r²SCAN + SOC gives Nb2Cr2C3 (C2/m) a Nb orbital magnetic moment (spin quantization axis along [0.18 0 1]) of -0.004 Bohr magnetons. r²SCAN + SOC gives ScCo4Cu (F-43m) an orbital moment of Sc for a-axis magnetisation of -0.011 Bohr magnetons and an orbital moment of Co for a-axis magnetisation of 0.078 Bohr magnetons. r²SCAN + SOC gives Ni9CuGe2 (P4/mmm) an orbital contribution to the Cu magnetic moment with spins oriented along the c axis of 0.006 Bohr magnetons and an orbital moment of Cu for a-axis magnetisation of 0.003 Bohr magnetons. r²SCAN + SOC gives Zr2Fe3Ga (P63/mmc) an orbital moment of Zr for a-axis magnetisation of -0.004 Bohr magnetons. r²SCAN + SOC predicts that Ni2Pd5Pt2 (C2/m) has an orbital moment μ_L of Pt for b-axis magnetisation of 0.118 Bohr magnetons. r²SCAN + SOC gives L12 FePd3 an orbital moment of Fe for a-axis magnetisation of 0.057 Bohr magnetons and an orbital moment of Pd for a-axis magnetisation of 0.031 Bohr magnetons. r²SCAN + SOC predicts that Mn2TiSb (Fm-3m) has an orbital moment of Mn for a-axis magnetisation of 0.015 Bohr magnetons, an orbital moment of Ti for a-axis magnetisation of -0.011 Bohr magnetons and an orbital moment of Sb for a-axis magnetisation of -0.003 Bohr magnetons. r²SCAN + SOC gives Sr2CoIr (R3m) an orbital contribution to the Co magnetic moment with spins oriented along the c axis of 0.107 Bohr magnetons and an orbital moment of Co for a-axis magnetisation of 0.066 Bohr magnetons.